formula  space group  case  method  remark  result
Bi2MnTe4 (manganese bismuth telluride)  R-3m  (0001) surface, top layer Te, then Bi, from the bulk band edges  r2SCAN+rVV10  -  surface ionization potential (IP) 4.94 eV
Ba3(BO3)P  P63/mmc  (11-24) surface, ending in O over Ba, from the bulk band edges  r²SCAN  The ionisation energy lies outside the usual range, so it may be wrong  surface ionization potential (IP) 1.68 eV
(0001) CaIr2P2 surface  P3_221  top layer a half-occupied layer of Ir, then P, from the bulk band edges  HSE  -  surface ionization potential (IP) 4.41 eV
(001) C4H4CdN4O6 surface  P2_1/c  top layer O (out of CHO), then O, N (out of HN), O (out of HO) and O, from the bulk band edges  r2SCAN+rVV10  -  surface ionization potential (IP) 8.33 eV
LaYS3 (lanthanum yttrium sulfide)  P2_1/m  (001) surface, top layer S, then Y, from the bulk band edges  r²SCAN  -  surface ionization potential (IP) 5.28 eV
(10-10) In3P2As surface  P6_3mc  thickness t = 7.3 Å  mBEEF  -  surface ionization potential (IP) 5.41 eV
(010) Ba3(CO3)Cl4 surface  Pnma  top layer Cl, then Ba and O, from the bulk band edges  r²SCAN  -  surface ionization potential (IP) 5.71 eV
InSb2S4F  -  point defect Ge(Sb) (5-fold site) in a sheet, 1 in every 8 substituted  r2SCAN+D3(BJ)-ATM  doubtful  ionization potential (IP) 5.66 eV